crystal & space group & theory & result \\
\hline
CrWOs$_{6}$ & P$\bar{3}$m1 & MACE-MPA-0 (machine-learned potential) & volume of the conventional unit cell (16 atoms) 227.9 Å³ \\
Hg4O2BrF & Cc & r²SCAN+rVV10 & conventional cell volume 635.8 Å³; number of formula units Z 4; volume per atom 19.87 Å³ \\